Within r2SCAN, Ba$_{2}$Mg$_{2}$CuP$_{3}$ (No. 194) is found to have an effective LO phonon energy ħω_LO of 31 meV.
SrCaZnP2 (Cmc21) was studied in r2SCAN, where its effective LO phonon energy ħω_LO equals 36 meV.
TiSn$_{2}$O$_{4}$ (No. 135) was studied in r2SCAN, where its effective LO phonon energy ħω_LO equals 50 meV.
La$_{4}$N$_{2}$Te$_{2}$S (No. 12) was studied in r²SCAN+rVV10 and r²SCAN, where its effective LO phonon energy ħω_LO equals 35 meV.
Within r2SCAN, SrWON$_{2}$ (No. 1) is found to have an effective LO phonon energy ħω_LO of 68 meV.
Sr$_{2}$ZnSbN (No. 11) was studied in r²SCAN+rVV10 and r²SCAN, where its effective LO phonon energy ħω_LO equals 32 meV.
Within r2SCAN, La2HfN2Se2 (I4/mmm) is found to have an effective LO phonon energy ħω_LO of 42 meV.
Cd4SeS3 (Pmn21) was studied in r²SCAN+rVV10 and r²SCAN, where its effective LO phonon energy ħω_LO equals 34 meV.
defect-spinel Al$_{2}$S$_{3}$ was studied in r2SCAN, where its effective LO phonon energy ħω_LO equals 56 meV.
Ba$_{2}$PdZrO$_{6}$ (No. 225) was studied in r2SCAN, where its effective LO phonon energy ħω_LO equals 67 meV.
Within r²SCAN+rVV10 and r²SCAN, MgAs2Se4 (R-3m) is found to have an effective LO phonon energy ħω_LO of 24 meV.
Y2ScInS6 (R3) was studied in r2SCAN, where its effective LO phonon energy ħω_LO equals 40 meV.
Within r²SCAN+rVV10 and r²SCAN, AlGeSe (R-3m) is found to have an effective LO phonon energy ħω_LO of 40 meV.
PrBS$_{3}$ (No. 33) was studied in r2SCAN, where its effective LO phonon energy ħω_LO equals 30 meV.